r²SCAN, harmonic gives Li3BiS3 [R-3] an upper edge divided by lower edge of the lowest-frequency gap in the r2SCAN phonon spectrum (set to 1 without a gap) of 1, a DFT-r2SCAN zero point energy of 42.5 meV/atom and a DFT (r2SCAN) vibrational entropy at T = 298 K of 194.6 J/(mol K).

r²SCAN, harmonic predicts that monoclinic ScNb3O9 [C2/c] has an upper edge divided by lower edge of the lowest-frequency gap in the r2SCAN phonon spectrum (set to 1 without a gap) of 1.46, a DFT-r2SCAN zero point energy of 69.1 meV/atom and a DFT (r2SCAN) vibrational entropy at T = 298 K of 292 J/(mol K).

r²SCAN, harmonic predicts that triclinic Ag2BeSiO4 [P1] (element: Ag) has an upper edge divided by lower edge of the lowest-frequency gap in the r2SCAN phonon spectrum (set to 1 without a gap) of 1.19, a DFT-r2SCAN zero point energy of 76.7 meV/atom, a DFT (r2SCAN) vibrational entropy at T = 298 K of 172.0 J/(mol K), a r2SCAN Ag-projected mean phonon frequency ⟨ω⟩ of 85 cm-1, a ⟨F⟩_Ag (r²SCAN) of 58 N/m and a single-axis r.m.s. atomic displacement √⟨u²⟩ of Ag at T = 0 K (r2SCAN meta-GGA) of 0.0458 Å.

r²SCAN+rVV10, harmonic predicts that PbTiO3 [R-3] has an upper edge divided by lower edge of the lowest-frequency gap in the r2SCAN phonon spectrum (set to 1 without a gap) of 1, a DFT-r2SCAN zero point energy of 60.4 meV/atom and a DFT (r2SCAN) vibrational entropy at T = 298 K of 116.5 J/(mol K). When PbTiO3 (distorted CaTiO3 type, P4mm) is measured, the standard entropy is 26.75 cal/(mol K) (298 K).

r²SCAN, harmonic predicts that tetragonal Ti2Nb3Co4CuGe5 [I-4m2] has an upper edge divided by lower edge of the lowest-frequency gap in the r2SCAN phonon spectrum (set to 1 without a gap) of 1, a DFT-r2SCAN zero point energy of 40.8 meV/atom and a DFT (r2SCAN) vibrational entropy at T = 298 K of 390 J/(mol K).

r²SCAN+rVV10, harmonic predicts that CsCuO [Cmcm] has an upper edge divided by lower edge of the lowest-frequency gap in the r2SCAN phonon spectrum (set to 1 without a gap) of 1.18, a DFT-r2SCAN zero point energy of 39.3 meV/atom and a DFT (r2SCAN) vibrational entropy at T = 298 K of 113.1 J/(mol K).

r²SCAN+rVV10, harmonic gives monoclinic Cu8Ge3 [P2_1/m] an upper edge divided by lower edge of the lowest-frequency gap in the r2SCAN phonon spectrum (set to 1 without a gap) of 1, a DFT-r2SCAN zero point energy of 27.3 meV/atom and a DFT (r2SCAN) vibrational entropy at T = 298 K of 392 J/(mol K).

r²SCAN, harmonic gives cubic Sc16PtCu32Ga15 [Im-3m] an upper edge divided by lower edge of the lowest-frequency gap in the r2SCAN phonon spectrum (set to 1 without a gap) of 1.29, a DFT-r2SCAN zero point energy of 28.9 meV/atom and a DFT (r2SCAN) vibrational entropy at T = 298 K of 2285 J/(mol K).

r²SCAN, harmonic gives AgIn5S8 [F-43m] (element: Ag, at: L) an upper edge divided by lower edge of the lowest-frequency gap in the r2SCAN phonon spectrum (set to 1 without a gap) of 1.07, a DFT-r2SCAN zero point energy of 34.5 meV/atom, a DFT (r2SCAN) vibrational entropy at T = 298 K of 465 J/(mol K), a lowest phonon frequency at the L point (r2SCAN, negative values indicate imaginary modes) of 34 cm-1, a r2SCAN Ag-projected mean phonon frequency ⟨ω⟩ of 82 cm-1 and a ⟨F⟩_Ag (r²SCAN) of 57 N/m.

r²SCAN+rVV10, harmonic gives orthorhombic Zn3BeTe4 [Pmn2_1] an upper edge divided by lower edge of the lowest-frequency gap in the r2SCAN phonon spectrum (set to 1 without a gap) of 1.16, a DFT-r2SCAN zero point energy of 30.7 meV/atom and a DFT (r2SCAN) vibrational entropy at T = 298 K of 296.0 J/(mol K).

r²SCAN, harmonic gives trigonal MnPtAsO6 [P-31c] an upper edge divided by lower edge of the lowest-frequency gap in the r2SCAN phonon spectrum (set to 1 without a gap) of 1.03, a DFT-r2SCAN zero point energy of 77.1 meV/atom and a DFT (r2SCAN) vibrational entropy at T = 298 K of 139.5 J/(mol K).

r²SCAN, harmonic predicts that Lu2UO6 [Immm] has an upper edge divided by lower edge of the lowest-frequency gap in the r2SCAN phonon spectrum (set to 1 without a gap) of 1, a DFT-r2SCAN zero point energy of 61.0 meV/atom and a DFT (r2SCAN) vibrational entropy at T = 298 K of 190.8 J/(mol K).

harmonic phonons (r²SCAN, with PBEsol+U's Born charges) gives Li5Zn2Ni3In5O15 [C2] an upper edge divided by lower edge of the lowest-frequency gap in the r2SCAN phonon spectrum (set to 1 without a gap) of 1, a DFT-r2SCAN zero point energy of 57.5 meV/atom, a DFT (r2SCAN) vibrational entropy at T = 298 K of 615 J/(mol K), a lattice specific heat at 298 K in the harmonic approximation (r2SCAN) of 612 J/(mol K) and a volumetric heat capacity at 298 K in the harmonic approximation (r2SCAN) of 3.32 MJ/(m³·K).

r²SCAN, harmonic gives Cu6InO8 [Fm-3m] an upper edge divided by lower edge of the lowest-frequency gap in the r2SCAN phonon spectrum (set to 1 without a gap) of 1, a DFT-r2SCAN zero point energy of 64.0 meV/atom and a DFT (r2SCAN) vibrational entropy at T = 298 K of 290 J/(mol K).

r²SCAN, harmonic predicts that rocksalt TiC [Fm-3m] has an upper edge divided by lower edge of the lowest-frequency gap in the r2SCAN phonon spectrum (set to 1 without a gap) of 1.1, a DFT-r2SCAN zero point energy of 83.7 meV/atom, a DFT (r2SCAN) vibrational entropy at T = 298 K of 24.6 J/(mol K) and a volumetric heat capacity at 298 K in the harmonic approximation (r2SCAN) of 2.776 MJ/(m³·K). In experiments on it, the standard entropy is 24.3 J/(mol K) (B1, 298 K).

r²SCAN, harmonic gives HfZrO4 [I-4m2] an upper edge divided by lower edge of the lowest-frequency gap in the r2SCAN phonon spectrum (set to 1 without a gap) of 1.03, a DFT-r2SCAN zero point energy of 66.7 meV/atom and a DFT (r2SCAN) vibrational entropy at T = 298 K of 117.0 J/(mol K).

r²SCAN, harmonic predicts that monoclinic PdAg2 [C2/m] has an upper edge divided by lower edge of the lowest-frequency gap in the r2SCAN phonon spectrum (set to 1 without a gap) of 1, a DFT-r2SCAN zero point energy of 22.8 meV/atom and a DFT (r2SCAN) vibrational entropy at T = 298 K of 119.7 J/(mol K).

r²SCAN+rVV10, harmonic gives tetragonal ordered AgIn0.5Al0.5Se2 [I-4] an upper edge divided by lower edge of the lowest-frequency gap in the r2SCAN phonon spectrum (set to 1 without a gap) of 1.13, a DFT-r2SCAN zero point energy of 27.4 meV/atom and a DFT (r2SCAN) vibrational entropy at T = 298 K of 164.4 J/(mol K).

r²SCAN, harmonic gives tetragonal ordered Ba0.875Ca0.125WO4 [I-4] an upper edge divided by lower edge of the lowest-frequency gap in the r2SCAN phonon spectrum (set to 1 without a gap) of 1.2, a DFT-r2SCAN zero point energy of 63.8 meV/atom and a DFT (r2SCAN) vibrational entropy at T = 298 K of 153.6 J/(mol K).

r²SCAN, harmonic predicts that orthorhombic TiGeO4 [Cmmm] (element: Ti) has an upper edge divided by lower edge of the lowest-frequency gap in the r2SCAN phonon spectrum (set to 1 without a gap) of 1, a DFT-r2SCAN zero point energy of 77.6 meV/atom, a DFT (r2SCAN) vibrational entropy at T = 298 K of 88.8 J/(mol K), a r2SCAN Ti-projected mean phonon frequency ⟨ω⟩ of 305 cm-1, a ⟨F⟩_Ti (r²SCAN) of 338 N/m and a single-axis r.m.s. atomic displacement √⟨u²⟩ of Ti at T = 0 K (r2SCAN meta-GGA) of 0.0394 Å.

r²SCAN, harmonic predicts that orthorhombic Ca2InN [Cmcm] has an upper edge divided by lower edge of the lowest-frequency gap in the r2SCAN phonon spectrum (set to 1 without a gap) of 1, a DFT-r2SCAN zero point energy of 39.2 meV/atom and a DFT (r2SCAN) vibrational entropy at T = 298 K of 124.8 J/(mol K).

r²SCAN, harmonic gives T1-Mo5Si3 an upper edge divided by lower edge of the lowest-frequency gap in the r2SCAN phonon spectrum (set to 1 without a gap) of 1, a DFT-r2SCAN zero point energy of 45.7 meV/atom and a DFT (r2SCAN) vibrational entropy at T = 298 K of 196.8 J/(mol K). Measurements on it find a standard entropy of 208 J/(mol K) (298 K).

r²SCAN, harmonic predicts that cubic ZrGa3 [Pm-3m] has an upper edge divided by lower edge of the lowest-frequency gap in the r2SCAN phonon spectrum (set to 1 without a gap) of 1, a DFT-r2SCAN zero point energy of 26.2 meV/atom and a DFT (r2SCAN) vibrational entropy at T = 298 K of 146.4 J/(mol K).

r²SCAN, harmonic gives trigonal CoGaGe2 [P-3m1] an upper edge divided by lower edge of the lowest-frequency gap in the r2SCAN phonon spectrum (set to 1 without a gap) of 1.09, a DFT-r2SCAN zero point energy of 33.0 meV/atom and a DFT (r2SCAN) vibrational entropy at T = 298 K of 126.8 J/(mol K).

r²SCAN, harmonic predicts that V3SiC2 [P63/mmc] has an upper edge divided by lower edge of the lowest-frequency gap in the r2SCAN phonon spectrum (set to 1 without a gap) of 1.38, a DFT-r2SCAN zero point energy of 71.2 meV/atom and a DFT (r2SCAN) vibrational entropy at T = 298 K of 100.2 J/(mol K).

r²SCAN, harmonic predicts that Hf2AlC MAX phase [P6_3/mmc] (element: Al) has an upper edge divided by lower edge of the lowest-frequency gap in the r2SCAN phonon spectrum (set to 1 without a gap) of 1.53, a DFT-r2SCAN zero point energy of 50.6 meV/atom, a DFT (r2SCAN) vibrational entropy at T = 298 K of 105.2 J/(mol K), a r2SCAN Al-projected mean phonon frequency ⟨ω⟩ of 207 cm-1, a ⟨F⟩_Al (r²SCAN) of 78 N/m and a single-axis r.m.s. atomic displacement √⟨u²⟩ of Al at T = 0 K (r2SCAN meta-GGA) of 0.0594 Å.

r²SCAN, harmonic predicts that rhombohedral BaAl2O(BO3)2 [R32] has an upper edge divided by lower edge of the lowest-frequency gap in the r2SCAN phonon spectrum (set to 1 without a gap) of 1.09, a DFT-r2SCAN zero point energy of 98.7 meV/atom and a DFT (r2SCAN) vibrational entropy at T = 298 K of 211 J/(mol K).

r²SCAN, harmonic gives LiV2N3 [Cmcm] an upper edge divided by lower edge of the lowest-frequency gap in the r2SCAN phonon spectrum (set to 1 without a gap) of 1, a DFT-r2SCAN zero point energy of 75.6 meV/atom and a DFT (r2SCAN) vibrational entropy at T = 298 K of 90.0 J/(mol K).

r²SCAN, harmonic gives orthorhombic Ni8Ir18Sn [Immm] an upper edge divided by lower edge of the lowest-frequency gap in the r2SCAN phonon spectrum (set to 1 without a gap) of 1.06, a DFT-r2SCAN zero point energy of 29.0 meV/atom and a DFT (r2SCAN) vibrational entropy at T = 298 K of 915 J/(mol K).

r²SCAN, harmonic predicts that B2 TiRe has an upper edge divided by lower edge of the lowest-frequency gap in the r2SCAN phonon spectrum (set to 1 without a gap) of 1.13, a DFT-r2SCAN zero point energy of 37.1 meV/atom and a DFT (r2SCAN) vibrational entropy at T = 298 K of 58.8 J/(mol K).

r²SCAN+rVV10, harmonic gives NaCuIn2Te4 [I-42m] (element: Cu) an upper edge divided by lower edge of the lowest-frequency gap in the r2SCAN phonon spectrum (set to 1 without a gap) of 1.09, a DFT-r2SCAN zero point energy of 21.6 meV/atom, a DFT (r2SCAN) vibrational entropy at T = 298 K of 357.6 J/(mol K), a r2SCAN Cu-projected mean phonon frequency ⟨ω⟩ of 120 cm-1, a ⟨F⟩_Cu (r²SCAN) of 63 N/m and a single-axis r.m.s. atomic displacement √⟨u²⟩ of Cu at T = 0 K (r2SCAN meta-GGA) of 0.0563 Å.

r²SCAN+rVV10, harmonic predicts that rhombohedral Pb4SnTe5 [R-3m] has an upper edge divided by lower edge of the lowest-frequency gap in the r2SCAN phonon spectrum (set to 1 without a gap) of 1, a DFT-r2SCAN zero point energy of 13.3 meV/atom and a DFT (r2SCAN) vibrational entropy at T = 298 K of 533 J/(mol K).